DFT results

r²SCAN with HSE06 band edges run on Cu₂ZnSnS₄ in I4̄2m, vacant Sn site (VSn), at the chemical potential limit most favorable to the defect finished: defect formation energy E^f for a mid-gap Fermi level = 3.24 eV